DFT (r2SCAN) predicts that Sc2MnAl3 [P63/mmc] has a cell volume V (12 atoms) of 212.9 Å³ and a volume per atom of 17.74 Å³. DFT (PBE) gives MnLaSi [#129] a cell volume V (Z = 2) of 125.8 Å³ and a volume per atom of 20.97 Å³. hybrid DFT (HSE06) predicts that AlCuNiTi [#164] has a cell volume V of 108.1 Å³, a number of atoms in the cell of 8 and a volume per atom of 13.51 Å³. DFT (PBE) predicts that Bi3ZnN [Pm-3m] has a cell volume V (Z = 1) of 122.1 Å³ and a volume per atom of 24.42 Å³. r²SCAN+rVV10 gives Ce2CaRb2Se6 [#12] a cell volume V (Z = 2) of 743.2 Å³. MACE-MPA-0+D3(BJ) (machine-learned potential) predicts that SnTiPbBaO6 [#82] has a cell volume V of 264.9 Å³ and a number of atoms in the cell of 20. r²SCAN+rVV10 predicts that C12H14N2NiO4 [C2/c] has a cell volume V of 1232 Å³ and a number of atoms in the cell of 132. MACE-MPA-0 (machine-learned potential) gives LaYAl2O6 [I-42m] a cell volume V of 215.8 Å³, a number of atoms in the cell of 20 and a volume per atom of 10.79 Å³.